DFT results

CrTa5S4 (Aem2, No. 39) by DFT-r2SCAN → unit cell volume 704.4 Å³, number of atoms in the cell 40
Cd2TaN3 (Cmc21, No. 36) by DFT-r2SCAN → volume of the unit cell 368.9 Å³, number of formula units Z 4
GaAl2As3 (I-4m2) by PET-MAD-S 1.6 (machine-learned potential) → cell volume V (12 atoms) 274.8 Å³
Zr3PtN (Cmcm, No. 63) by PET-OMAD-S (machine-learned potential) → conventional cell volume (Z = 4) 333.4 Å³
UCo2Ni2In (C2221, No. 20) by SevenNet-0 (machine-learned potential) → unit cell volume (24 atoms) 340.8 Å³
RbAgBr3Cl (C2, No. 5) by r²SCAN+rVV10 → volume of the conventional unit cell 737.0 Å³, number of formula units Z 4, volume per atom 30.71 Å³
Ag4Al5 (P-1) by DFT-PBEsol → cell volume (9 atoms) 145.7 Å³
Cd3S2Se (P3m1, No. 156) by rSCAN → unit-cell volume 159.0 Å³, number of formula units Z 1, volume per atom 26.49 Å³
Cd3Se2Te (P3m1, No. 156) by DFT-PBEsol → unit-cell volume 361.0 Å³, number of formula units Z 2
LaSeS (P4bm, No. 100) by DFT-r2SCAN → unit-cell volume 589.9 Å³, number of atoms in the cell 24
In3Ga2As4P (R3m, No. 160) by DFT-PBEsol → unit cell volume (hexagonal axes) 762.6 Å³, number of atoms in the cell 30
InSn4 (Ccce, No. 68) by DFT-PBE → unit-cell volume (20 atoms) 580.8 Å³, volume per atom 29.04 Å³
WIrNi4 (F-43m, No. 216) by DFT-PBEsol → cell volume (Z = 4) 276.9 Å³
Mo5As4 (I4/m, No. 87) by DFT-PBE → unit cell volume (18 atoms) 308.2 Å³, volume per atom 17.12 Å³
Sr3NiO4 (Pm-3m) by DFT-HSE06 (remark: not the ground state) → volume of the unit cell 122.9 Å³, number of atoms in the cell 8, volume per atom 15.37 Å³
TaNbAuZn (Cmm2, No. 35) by DFT-r2SCAN → unit cell volume 134.3 Å³, number of atoms in the cell 8
wurtzite BP (P63mc, No. 186) by DFT-PBEsol → volume of the unit cell (Z = 2) 46.20 Å³
Cd4SSe3 (Amm2) by DFT-PBEsol → unit-cell volume (16 atoms) 433.9 Å³
Cr2Mn3Ga (P4/mmm, No. 123) by DFT-r2SCAN → unit-cell volume (Z = 1) 86.16 Å³
Ba2BiScO6 (Fm-3m, No. 225) by r²SCAN+rVV10 → cell volume (Z = 4) 584.0 Å³
NbP (I41md) by PET-OMAD-S (machine-learned potential) → unit cell volume (8 atoms) 124.6 Å³, volume per atom 15.57 Å³
Mn2CoCuSb2 (P-4m2, No. 115) by MACE-MPA-0 (machine-learned potential) → volume of the unit cell 106.4 Å³, number of atoms in the cell 6, volume per atom 17.73 Å³
Zr2CP (P4/mmm, No. 123) by DFT-r2SCAN → conventional cell volume (Z = 1) 63.57 Å³, volume per atom 15.89 Å³
defect chalcopyrite CdAl2S4 (I-4) by PET-OMat-S (machine-learned potential) → unit-cell volume 326.0 Å³, number of formula units Z 2
LaZrBiO6 (P312, No. 149) by SCAN → unit cell volume (9 atoms) 137.0 Å³, volume per atom 15.22 Å³
KScSi2O6 (C2/c, No. 15) by DFT-PBE → conventional cell volume 498.0 Å³, number of formula units Z 4
PtSi (P213, No. 198) by AM05 → volume of the conventional unit cell 116.4 Å³, number of formula units Z 4, volume per atom 14.55 Å³
paraelectric SbSI by PBE+D3 → unit-cell volume 346.7 Å³, number of formula units Z 4, volume per atom 28.89 Å³
Mn8Be3B6 (Cmmm) by DFT-r2SCAN → unit cell volume 305.7 Å³, number of formula units Z 2
orthorhombic Cd2SnO4 by B3LYP → volume of the conventional unit cell 183.5 Å³, number of formula units Z 2, volume per atom 13.11 Å³
PrMnTiSn2 (I-4m2) by DFT-PBEsol (remark: doubtful) → cell volume 218.7 Å³, number of atoms in the cell 10
La2CrGa6 (Fm-3m, No. 225) by DFT-r2SCAN → volume of the unit cell 745.2 Å³, number of formula units Z 4, volume per atom 20.70 Å³